Simulation summary

We ran harmonic phonons in HSE06 (as a correction to r2SCAN's) on Sr5Nb4O15 (P321) (element: O) and found that its lowest HSE06 optical phonon frequency at Γ (negative if imaginary) is 57 cm-1, its highest Γ-point phonon frequency without LO-TO splitting (HSE06) is 874 cm-1, its HSE06-calculated lowest vibrational frequency among modes that double the unit cell (negative for an unstable mode) is 8 cm-1, its frequency of the most unstable phonon mode in HSE06 (negative, or 0 if all modes are stable) is 0 cm-1, its upper limit of the phonon spectrum calculated with HSE06 is 875 cm-1 and its ⟨ω_ph⟩ (HSE06) is 324 cm-1.